{"compound": "SrLaGa", "space_group": "Pnma, #62", "method": "r2SCAN", "formation energy from the elements [eV per atom]": -0.45}
{"compound": "SrCa2BiN", "space_group": "P4/mmm, #123", "method": "r2SCAN+rVV10", "formation energy from the elements [eV per atom]": -1.19}
{"compound": "BaFeF4", "space_group": "Cmc2_1, #36", "method": "PBE", "formation energy from the elements [eV per atom]": -2.90}
{"compound": "Ti4CrIn3", "space_group": "P4/mmm", "method": "r2SCAN", "formation energy from the elements [eV per atom]": -0.17}
{"compound": "KCd2Ge2As3", "space_group": "R-3m", "method": "vdW-DF-cx", "formation energy from the elements [eV per atom]": -0.04}
{"compound": "Nb2SiO7", "space_group": "C2, #5", "method": "r2SCAN+rVV10", "formation energy from the elements [eV per atom]": -2.96}
{"compound": "BaTcO3", "space_group": "Pm-3m, #221", "method": "r2SCAN", "formation energy from the elements [eV per atom]": -2.42}
{"compound": "La12Co5In", "space_group": "Immm", "method": "r2SCAN", "formation energy from the elements [eV per atom]": -0.10}
{"compound": "CdBe3S3Se", "space_group": "Pmm2", "method": "r2SCAN", "formation energy from the elements [eV per atom]": -1.00}
{"compound": "double perovskite calcium orthotellurate", "method": "r2SCAN", "formation energy from the elements [eV per atom]": -2.62}
{"compound": "Bi2Mo2O9", "space_group": "P21/c", "method": "PBEsol", "formation energy from the elements [eV per atom]": -1.77}
{"compound": "RbBrCl6", "space_group": "C2/m, #12", "method": "r2SCAN+rVV10", "formation energy from the elements [eV per atom]": -0.70}
{"compound": "Sc2CoCuIn4", "space_group": "Amm2, #38", "method": "r2SCAN", "formation energy from the elements [eV per atom]": -0.30}
{"compound": "Sr3CrN3", "space_group": "Cmcm", "method": "r2SCAN", "formation energy from the elements [eV per atom]": -0.92}
{"compound": "Mo3B2", "space_group": "P4/mbm, #127", "method": "PBEsol", "formation energy from the elements [eV per atom]": -0.43}
{"compound": "VW3C4", "space_group": "P63mc", "method": "PBEsol", "formation energy from the elements [eV per atom]": -0.25}
{"compound": "Li4B3C9", "space_group": "Amm2, #38", "method": "r2SCAN", "formation energy from the elements [eV per atom]": -0.23}
{"compound": "MgRuBi", "space_group": "P4/nmm, #129", "method": "r2SCAN", "formation energy from the elements [eV per atom]": -0.10}
{"compound": "LaMg5Cu2", "space_group": "Immm, #71", "method": "r2SCAN", "formation energy from the elements [eV per atom]": -0.11}
{"compound": "TiNb3Te3I5", "space_group": "Cm, #8", "method": "r2SCAN+rVV10", "formation energy from the elements [eV per atom]": -0.68}
{"compound": "indium bismuthide", "space_group": "P-6m2, #187", "method": "HSE06", "remark": "doubtful: it relaxed to a cell whose proportions differ from the given one's by over 8%", "formation energy from the elements [eV per atom]": 0.08}
{"compound": "Li4Ba4TiB30", "space_group": "P4/m, #83", "method": "r2SCAN", "formation energy from the elements [eV per atom]": -0.35}
{"compound": "Ca4Mg2SbAsBi2", "space_group": "Cm, #8", "method": "LDA", "remark": "doubtful: it includes the strain energy of another functional's geometry", "formation energy from the elements [eV per atom]": -0.89}
{"compound": "orthorhombic BaZn2As2", "method": "r2SCAN", "formation energy from the elements [eV per atom]": -0.84}